DFT results

Calculations on RhCoAl2 (P4/mmm) with SevenNet-0 (machine-learned potential) yield a conventional cell volume (Z = 1) of 50.66 Å³ and a volume per atom of 12.67 Å³.